Computed values

Task: estimate the r2SCAN+rVV10 result for Si₃N₄(101̄0) [P31c] on AlN(112̄0) [P6₃mc].
Answer: ideal work of separation 2.46 J/m², minimum interfacial distance 1.55 angstrom and interface dipole (ID) 2.09 eV